We ran DFT (r2SCAN) on the In2Rh2Zn(100) surface (space group P4/mbm, tetragonal) (9.8 Å film) and found that its mean density of states in a window of roughly ±0.2 eV centred on EF is 0.537 states/eV per atom.
We ran r2SCAN with HSE06 band edges on Hf5Ga3 on GaAs(001) (remark: this method failed its lab check) and found that its ΦBn is 0.59 eV and its ΦBp is 0.64 eV.
We ran DFT (r2SCAN) on CaMn2NP (space group Cmcm, orthorhombic) and found that its root-mean-square displacement of Ca along one axis at 0 K is 0.048 Å, its root-mean-square displacement of Mn along one axis at 0 K is 0.041 Å, its root-mean-square displacement of P along one axis at 0 K is 0.047 Å and its root-mean-square displacement of N along one axis at 0 K is 0.058 Å.
We ran TM on Hf4Cr2ZnCd (space group Pmmm) (2 + 2 superlattice) and found that its mean density of states in a window of roughly ±0.4 eV centred on EF is 1.044 states/eV per atom.
We ran PET-OMat-S (machine-learned potential) on Au2Ca3SrZn6 (space group Pm, monoclinic) and found that its GH is 17.99 GPa, its Young's modulus E in the Hill approximation is 47.43 GPa, its maximum zone-centre phonon frequency ω_max of the modelled cell is 177.4 cm⁻¹, its Poisson's ratio (Voigt–Reuss–Hill average) is 0.319, its polycrystalline longitudinal elastic wave velocity vl is 3.316 km/s and its speed of sound (shear waves, polycrystal) is 1.712 km/s.
We ran hybrid DFT (HSE06) on a chromium dopant on a magnesium site in amorphous Ca10Mg10Si20O60 (at.%) (mean over sites) (remark: this method failed its lab check; a learned potential made the glass; HSE06 spreads holes too much in silica; often metastable; the carrier often lies away from the defect) and found that its (+3/+2) thermodynamic transition level above the valence band edge is -0.21 eV and its (+3/+2) thermodynamic transition level below the conduction band edge is 5.94 eV.
When the (20-21) surface of K2Pt(CN)6 (space group P-31m) is calculated with r2SCAN+rVV10 (remark: perhaps lowered by a distortion), the E_surf is 0.23 J/m^2.
We ran r2SCAN+rVV10 on C21H30CuF6Sb (space group R3, rhombohedral) and found that its Cu 3d electron count per atom (filled states) is 9.6, its band center ε_3d − E_VBM of occupied Cu states is -1.03 eV, its C 2p electron count per atom (filled states) is 2.9, its band center ε_2p − E_VBM of occupied C states is -3.68 eV, its Sb 5s electron count per atom (filled states) is 0.6 and its band center ε_5s − E_VBM of occupied Sb states is -9.35 eV.